ZnLi₂GeO₄ (#31), holes by HSE06 with spin–orbit coupling -> S (600 K, doping 1e+18 cm⁻³) 821 μV K⁻¹, S (600 K, doping 1e+19 cm⁻³) 623 μV K⁻¹, S (600 K, doping 1e+20 cm⁻³) 425 μV K⁻¹, S (600 K, doping 1e+21 cm⁻³) 234 μV K⁻¹
C20H14Co (P-1) by r²SCAN+rVV10 -> C–H nearest-neighbor distance 1.08 Å, closest C–C contact distance 1.37 Å, Co–C nearest-neighbor distance 1.98 Å
Mg₂KRb₃F₉ (#164) by DFT-r2SCAN -> saturation magnetisation μ_0M_s 0.049 T, spin polarization at the Fermi level -100 %
Mn₂LaGeC (#63) by DFT-r2SCAN -> absolute value of the nuclear quadrupole coupling constant of manganese 49.1 MHz, highest pure quadrupole resonance frequency of manganese 13.8 MHz, electric field gradient Vzz at Ge 1.83 ×10²¹ V/m², EFG asymmetry (Ge) 0.90, absolute value of the nuclear quadrupole coupling constant of germanium 8.66 MHz, highest pure quadrupole resonance frequency of germanium 1.34 MHz